Calculated properties

CsFeS₂O₈ [P-3m1, no. 164] by PBE+U → volume of the unit cell (12 atoms) 204.5 Å³, volume per atom 17.04 Å³
BeInAlSe4 [I-4] by DFT-LDA → volume of the unit cell 321.8 Å³, number of atoms in the cell 14